Computed values

Formula, Symmetry, Method, Result
rhombohedral CdGa4P4Se, "R3m, no. 160", PBEsol, "unit cell volume (hexagonal axes, 30 atoms) 642.5 Å³"
orthorhombic AgBi2O2I3, "C2221, no. 20", r²SCAN+rVV10, cell volume (Z = 4) 843.2 Å³
tetragonal BiCdO2Br, "I4mm, no. 107", HSE06+D3, cell volume V 182.4 Å³; number of atoms in the cell 10
tetragonal HfTaTi2N4 (hafnium tantalum titanium nitride), "I4/mmm, no. 139", r2SCAN, volume of the conventional unit cell 165.9 Å³; number of atoms in the cell 16
hexagonal Au-In compound Au4In, "P-6m2, no. 187", PBEsol, cell volume (Z = 2) 180.4 Å³
rhombohedral Ag-Cu-Sn compound AgCu2Sn, "R3m, no. 160", PBEsol, "unit cell volume (hexagonal axes, 24 atoms) 370.9 Å³; volume per atom 15.45 Å³"
monoclinic Sc-Hf-Zr-Ni compound Sc3HfZr2Ni6, "C2/m, no. 12", r2SCAN, conventional cell volume 381.2 Å³; number of formula units Z 2
cubic RuPtP (ruthenium platinum phosphide), "F-43m, no. 216", r2SCAN, conventional cell volume 173.1 Å³; number of formula units Z 4; volume per atom 14.43 Å³
monoclinic SrSnSe2 (strontium tin selenide), "Cm, no. 8", r2SCAN, cell volume (8 atoms) 239.8 Å³
Co3Si, Fm-3m, PBEsol, volume of the unit cell (Z = 4) 168.6 Å³; volume per atom 10.54 Å³
orthorhombic AuGeTe, "Pca21, no. 29", r2SCAN, conventional cell volume 282.7 Å³; number of atoms in the cell 12
trigonal Pt-Cu-Al compound PtCuAl2, "P3m1, no. 156", SCAN, cell volume 57.76 Å³; number of atoms in the cell 4; volume per atom 14.44 Å³
orthorhombic Pb5S2Se3, "Immm, no. 71", r²SCAN+SOC, volume of the unit cell 563.4 Å³; number of formula units Z 2; volume per atom 28.17 Å³
rhombohedral Ti-Nb-Mn-Sn compound Ti4Nb2Mn6Sn, "R-3m, no. 166", r2SCAN, volume of the conventional unit cell (hexagonal axes) 612.7 Å³; number of atoms in the cell 39
Cd2SeS, P3m1, PBEsol, conventional cell volume 105.9 Å³; number of formula units Z 1
tetragonal Sr2OTe, "P4/nmm, no. 129", LDA, unit cell volume (8 atoms) 204.6 Å³